Calculated properties

crystal; symmetry; case; method; magnetic moment (q = +1) [μ_B]; magnetic moment (q = 0) [μ_B]
diamond cubic silicon; Fd-3m; complex of interstitial hydrogen and a substitutional palladium atom (H_i–Pd_Si); HSE; 0; 1